MS0 gives ordered Mg0.4Cd0.2Zn0.4S (space group R3m, no. 160) a volume of the unit cell (hexagonal axes, 30 atoms) of 659.8 Å³.
GFN1-xTB (tight binding) predicts that WSSe (space group P-3m1, no. 164) (remark: doubtful: it relaxed to a cell whose proportions differ from the given one's by over 8%) has a cell volume (Z = 2) of 107.5 Å³ and a volume per atom of 17.92 Å³.
AM05 gives Hf2OsAl3 (space group P6_3/mmc, no. 194) a unit cell volume (Z = 2) of 197.1 Å³.
PBE+D3(BJ) predicts that Pt4Se4Te3S (space group P3m1) has a cell volume of 253.7 Å³ and a number of atoms in the cell of 12.
DFT (r2SCAN) predicts that Li2MgGa (space group P63/mmc) has a cell volume (Z = 2) of 152.2 Å³.
r2SCAN+rVV10 gives Na2Bi2Ti3O10 (space group Pc) a cell volume V of 416.5 Å³, a number of atoms in the cell of 34 and a volume per atom of 12.25 Å³.
r2SCAN+rVV10 predicts that RbLuSe4 (space group P4/nbm) has a cell volume V (Z = 2) of 322.9 Å³ and a volume per atom of 26.91 Å³.
DFT (r2SCAN) predicts that Zr2Ta2C3 (space group C2/m) has a conventional cell volume (Z = 2) of 188.9 Å³ and a volume per atom of 13.49 Å³.
DFT (r2SCAN) gives Ba2CuReO6 (space group Fm-3m, no. 225) a unit-cell volume (Z = 4) of 545.6 Å³.
DFT-PBEsol predicts that InAt (space group Fm-3m, no. 225) has a volume of the conventional unit cell (8 atoms) of 326.6 Å³.
DFT (r2SCAN) gives SrW2O7 (space group P-1, no. 2) a unit cell volume of 1128 Å³ and a number of formula units Z of 8.
r2SCAN+rVV10 gives K2CoIO6 (space group R3, no. 146) a volume of the conventional unit cell (hexagonal axes) of 409.8 Å³ and a number of formula units Z of 3.
DFT (r2SCAN) predicts that TaFe5 (space group F-43m, no. 216) has a volume of the unit cell of 306.5 Å³, a number of atoms in the cell of 24 and a volume per atom of 12.77 Å³.
r2SCAN+SOC gives Sc2AuGa3 (space group P3m1, no. 156) a unit-cell volume of 109.4 Å³ and a number of formula units Z of 1.
DFT-PBEsol predicts that Na2PbSiSe4 (space group I-42m) has a volume of the unit cell (16 atoms) of 423.2 Å³ and a volume per atom of 26.45 Å³.
DFT-PBEsol gives PtHg4Cu3 (space group Pmmm, no. 47) a unit-cell volume of 129.5 Å³, a number of formula units Z of 1 and a volume per atom of 16.19 Å³.
hybrid DFT (HSE06) gives ZnBe4S5 (space group Imm2) a conventional cell volume (20 atoms) of 306.6 Å³ and a volume per atom of 15.33 Å³.
r2SCAN+rVV10 predicts that InAlGe2Se2 (space group R3m, no. 160) has a unit cell volume (hexagonal axes) of 461.7 Å³, a number of formula units Z of 3 and a volume per atom of 25.65 Å³.
r2SCAN+rVV10 predicts that germanium selenide (GeSe) (space group R-3m, no. 166) has a volume of the unit cell (hexagonal axes) of 284.8 Å³, a number of formula units Z of 6 and a volume per atom of 23.73 Å³.
DFT (r2SCAN) predicts that Ir2ZnB2 (space group I4/mmm, no. 139) has a volume of the unit cell (10 atoms) of 111.0 Å³.
hybrid DFT (HSE06) predicts that tetragonal yttrium oxyfluoride has a unit-cell volume of 80.04 Å³ and a number of formula units Z of 2.
DFT-PBEsol gives Ba3Sr3TiO8 (space group C2/m, no. 12) a cell volume (Z = 2) of 543.8 Å³.
PET-MAD-S 1.6 (machine-learned potential) predicts that YPdGe (space group F-43m, no. 216) has a unit cell volume (Z = 4) of 261.4 Å³ and a volume per atom of 21.78 Å³.
DFT (LDA) gives MnO (space group I-4m2) a unit-cell volume of 45.18 Å³, a number of atoms in the cell of 4 and a volume per atom of 11.30 Å³.